First-principles data

1. Heusler Co2TiGa: r2SCAN spin moment of Co 1.19 μB
2. LuCoC2 [#38]: optB88-vdW spin moment of Co 0.00 μB